DFT results

Crystal & Space group & Theory & Result \\
\hline
Mg2PdH4 & I4/mmm, No. 139 & r²SCAN & unit cell volume (Z = 2) 126.6 Å³ \\
Ba2SbCl & R-3m, No. 166 & PBEsol & unit cell volume (hexagonal axes, 12 atoms) 456.8 Å³ \\
SrNi2Cd & Pmma & PBEsol & unit cell volume (8 atoms) 151.9 Å³ \\
Ge2Sn & I41/amd, No. 141 & r²SCAN & unit cell volume 321.7 Å³; number of atoms in the cell 12 \\
Na2BeTiO4 & I-4, No. 82 & r²SCAN & unit cell volume 188.3 Å³; number of formula units Z 2 \\
NaBr & Pm-3m, No. 221 & PBE & unit cell volume (2 atoms) 52.01 Å³ \\
La2Pd2Sn & Immm & r2SCAN+rVV10+SOC & unit cell volume (Z = 2) 240.5 Å³; volume per atom 24.05 Å³ \\
tetragonal NiCr2O4 & - & r2SCAN+U & unit cell volume (Z = 4) 289.0 Å³; volume per atom 10.32 Å³ \\
AgMnInS3 & P1 & Hartree-Fock & unit cell volume 162.9 Å³; number of formula units Z 1 \\
BiGa2Ge4SbTe12 & P1, No. 1 & r2SCAN+rVV10 & unit cell volume 624.2 Å³; number of formula units Z 1; volume per atom 31.21 Å³ \\
Y2CSe & P63/mmc, No. 194 & r2SCAN+D3(BJ)-ATM+SOC & unit cell volume 161.1 Å³; number of atoms in the cell 8; volume per atom 20.14 Å³ \\
Rb2PdH4 & P42/mnm & PBEsol & unit cell volume (Z = 2) 283.8 Å³; volume per atom 20.27 Å³ \\
Mn2AgO4 & Fd-3m, No. 227 & PBE+U & unit cell volume 681.5 Å³; number of formula units Z 8; volume per atom 12.17 Å³ \\
Ag3AmS3 & R-3, No. 148 & r²SCAN & unit cell volume (hexagonal axes) 924.4 Å³; number of formula units Z 6 \\
monoclinic HfO2 & - & SevenNet-l3i5 (machine-learned potential) & unit cell volume 140.3 Å³; number of atoms in the cell 12; volume per atom 11.69 Å³ \\
In4GaP5 & R3m, No. 160 & PET-MAD-S 1.6 (machine-learned potential) & unit cell volume (hexagonal axes) 738.8 Å³; number of formula units Z 3 \\
K2ReBr4Cl2 & C2/m & r2SCAN+rVV10 & unit cell volume 515.9 Å³; number of formula units Z 2 \\
P2S5 & C2/c, No. 15 & r2SCAN+rVV10 & unit cell volume (28 atoms) 641.5 Å³ \\
Pb5SSe4 & R3m & PBEsol & unit cell volume (hexagonal axes, 30 atoms) 1071 Å³ \\
tetragonal scheelite BiVO4 & - & r2SCAN+rVV10 & unit cell volume 301.7 Å³; number of atoms in the cell 24 \\
TePI & P3m1 & rVV10 & unit cell volume (Z = 1) 91.84 Å³ \\
ordered Cd0.5Zn0.5O & Cm, No. 8 & PET-MAD-S 1.6 (machine-learned potential) & unit cell volume (16 atoms) 220.6 Å³; volume per atom 13.79 Å³ \\
Ba3Fe3Ge2NbO14 & P321, No. 150 & r2SCANh & unit cell volume 341.6 Å³; number of atoms in the cell 23 \\
Sn4Se3Te & R-3m & PBE & unit cell volume (hexagonal axes) 705.8 Å³; number of atoms in the cell 24; volume per atom 29.41 Å³ \\
WAu4 & R-3m, No. 166 & optB88-vdW & unit cell volume (hexagonal axes) 266.1 Å³; number of formula units Z 3 \\
Rb2PtC2 & P-3m1, No. 164 & r2SCAN+rVV10 & unit cell volume 128.2 Å³; number of formula units Z 1 \\
YMn6Sn6 & P6/mmm, No. 191 & r²SCAN & unit cell volume 255.6 Å³; number of formula units Z 1; volume per atom 19.66 Å³ \\
AuSn8Sb & C222 & r²SCAN & unit cell volume 551.1 Å³; number of atoms in the cell 20 \\
HfPd2Ag & P4/mmm, No. 123 & r²SCAN & unit cell volume 66.97 Å³; number of atoms in the cell 4 \\
Zn3CuS4 & P-43m, No. 215 & r²SCAN & unit cell volume (8 atoms) 151.4 Å³ \\
EuO & Fm-3m & r²SCAN & unit cell volume (8 atoms) 129.0 Å³ \\
LaYNi2Ge4 & Amm2, No. 38 & r²SCAN & unit cell volume (16 atoms) 295.3 Å³; volume per atom 18.46 Å³ \\